{"compound": "SSe5W2Zr", "space_group": "P3m1", "method": "r2SCAN+rVV10", "mean atomic volume [Å³ per atom]": 21.6}
{"compound": "MnHC2O3", "space_group": "P21/c", "method": "r2SCAN meta-GGA", "ratio of bulk modulus to shear modulus": 2.80, "longitudinal acoustic velocity [km s⁻¹]": 5.15, "transverse wave speed c_T [km s⁻¹]": 2.53, "average elastic wave velocity v_m [km s⁻¹]": 2.84, "θ_D [K]": 388, "minimum lattice contribution to the thermal conductivity [W m-1 K-1]": 1.2}
{"compound": "defect chalcopyrite In2Se4Zn(110) surface", "system": "terminated by half a plane of ZnIn over Se", "method": "r2SCAN+rVV10", "shift of the outer In atoms toward the vacuum, relative to the slab midplane [Å]": -0.30, "shift of the outer Zn atoms toward the vacuum, relative to the slab midplane [Å]": -0.97}
{"compound": "As2BiTe3Y6", "space_group": "C2/m", "method": "r2SCAN+rVV10", "bare plasma frequency ω_pl [eV]": 2.76, "root mean square (RMS) electron velocity on the Fermi surface [×10⁵ m/s]": 5.08, "ρ_0 × λ [×10⁻¹⁶ Ω m²]": 35.0, "lowest plasma frequency ω_p [eV]": 2.29, "maximum plasma frequency [eV]": 3.31, "ρ_0λ along the best axis [×10⁻¹⁶ Ω m²]": 24.3}
{"compound": "Cd3HgS3Se", "space_group": "R3m", "method": "r2SCAN meta-GGA", "reciprocal of the direction-averaged inverse hole effective mass [m₀]": 0.270}
{"compound": "Ca3Pt2Ga", "space_group": "Fd-3m", "method": "GGA-PBEsol", "maximum local magnetic moment [μ_B]": 0.05, "saturation magnetisation μ_0M_s [T]": 0.04, "magnitude of the spin polarization at the Fermi level [%]": 7}
{"compound": "P42/mnm GeO2(100) on P21/m ZrS3(001)", "method": "r2SCAN+rVV10 with HSE06 band edges", "valence band offset (film relative to the substrate) [eV]": -2.66, "conduction band offset (film relative to the substrate) [eV]": -0.88}
{"compound": "Au2CuNbTe4", "space_group": "P-42m", "method": "r2SCAN meta-GGA", "modulus of rigidity (G) [GPa]": 20, "tensile modulus [GPa]": 49}
{"compound": "Ga2MoO6", "space_group": "P42/mnm", "method": "r2SCAN meta-GGA", "electron density-of-states effective mass [m₀]": 0.84, "N_c at 300 K [cm^-3]": 1.9e+19, "energy separation to the next conduction band [eV]": 1.29, "effective mass (holes) [m₀]": 1.8, "density of states effective mass of holes [m₀]": 1.8, "effective density of states in the valence band at 300 K [cm^-3]": 5.9e+19}
{"compound": "Br6K2MnV", "space_group": "P21/c", "method": "r2SCAN+U+rVV10 shifted to the HSE06 gap", "long-wavelength limit of the optical refractive index n_∞": 1.85, "ε_∞": 3.43, "n(589 nm)": 1.89, "long-wavelength birefringence": 0.005, "Δn(589 nm)": 0.005, "Abbe value": 29}
{"compound": "Ge2InNaO6", "space_group": "C2/c", "method": "HSE06 hybrid DFT", "calculated VBM–CBM gap [eV]": 4.40}
{"compound": "AlNi4Ti3", "space_group": "P4/mmm", "method": "r2SCAN meta-GGA", "ε_2^inter(0.5 eV)": 73, "ε_2^inter(0.75 eV)": 37, "ε_2^inter(1 eV)": 23, "ε_2^inter(1.25 eV)": 13, "ε_2^inter(1.5 eV)": 11, "ε_2^inter(2 eV)": 13}
{"compound": "Li5Tl2", "space_group": "R-3m", "method": "r2SCAN meta-GGA", "density of states at the Fermi level with spin-orbit coupling [per eV per atom]": 0.33}
{"compound": "monazite-(Nd) (NdO4P)", "method": "HSE06 hybrid DFT", "remark": "4f levels left out", "calculated VBM–CBM gap [eV]": 7.48}
{"compound": "AlRbSi", "space_group": "P4/nmm", "method": "r2SCAN meta-GGA", "DOS at the Fermi level [per eV per atom]": 0.16}
{"compound": "RhSnV", "space_group": "F-43m", "method": "HSE06 hybrid DFT", "ε_∞": 24.8, "index of refraction (n)": 4.98, "linear birefringence": 0.000, "below-gap reflectance": 0.443, "electronic polarisability [Å³ per formula unit]": 11.5}